tetragonal FeNi₂ (I4/mmm); EAM (force field); cell volume (Z = 2): 62.88 Å³; volume per atom: 10.48 Å³
hexagonal rhenium diboride; LDA; cell volume (6 atoms): 52.80 Å³
tetragonal Bi₂O₂Te (bismuth oxytelluride) (I4/mmm); SevenNet-0 (machine-learned potential); cell volume: 207.6 Å³; number of formula units Z: 2
tetragonal Cr₃Hf₄ (I4/mmm); r2SCAN; cell volume (14 atoms): 245.2 Å³; volume per atom: 17.51 Å³
monoclinic AgSeO₃ (P2₁/m); rVV10; cell volume (10 atoms): 146.5 Å³
C4H5PO4S (P-1); rVV10; cell volume (Z = 2): 355.4 Å³; volume per atom: 11.85 Å³
AuSn (P21/m); r2SCAN; cell volume: 88.67 Å³; number of atoms in the cell: 4; volume per atom: 22.17 Å³
monoclinic ScCl₂Br (C2/m); optB88-vdW; cell volume (16 atoms): 418.5 Å³
stannite-type copper zinc tin sulfide; CHGNet 0.3.0 (machine-learned potential); cell volume: 326.1 Å³; number of formula units Z: 2; volume per atom: 20.38 Å³
GaBNAs (Pmc21); r2SCAN+SOC; cell volume (Z = 2): 101.6 Å³
monoclinic BaAu₂AgZn₂ (C2/m); r2SCAN; cell volume (12 atoms): 264.9 Å³; volume per atom: 22.08 Å³
Ni3BiN (P4/nmm); r2SCAN+rVV10; cell volume (10 atoms): 142.1 Å³; volume per atom: 14.21 Å³
cubic Au (gold) (Im-3m); PBE; cell volume: 35.89 Å³; number of atoms in the cell: 2
orthorhombic Hf₂BN (Cmcm); r2SCAN; cell volume (Z = 4): 196.3 Å³
cubic ScTaAl₄ (F-43m); r2SCAN; cell volume (Z = 4): 397.2 Å³
monoclinic Cd₆SSe₂Te₃ (C2/m); PET-MAD-S 1.6 (machine-learned potential); cell volume (Z = 2): 600.2 Å³; volume per atom: 25.01 Å³